Sc4GeTe4 (C2/m, no. 12) was studied in r2SCAN + SOC (remark: The undoped crystal's own electrons and holes change the coefficient by 10 μV/K or more up to 10²⁰ per cm³ at 300 K, up to 10²⁰ at 600 K and up to 10²⁰ at 900 K, and the second set's often at heavier doping and lower temperature too. Those values, of which some even have their sign reversed, hang on the overlap, and on giving electrons and holes the same relaxation time. r2SCAN can close a real gap. HSE06 gives these bands no gap), where its 300 K conductivity-to-relaxation-time ratio (undoped) equals 40 ×10¹⁸ per Ω m s, its 600 K conductivity-to-relaxation-time ratio (undoped) equals 42 ×10¹⁸ per Ω m s and its 900 K conductivity-to-relaxation-time ratio (undoped) equals 45 ×10¹⁸ per Ω m s.
C6H5BF2O2 (P21/c, no. 14) was studied in r2SCAN+rVV10, where its formation energy per atom equals -0.72 eV atom⁻¹.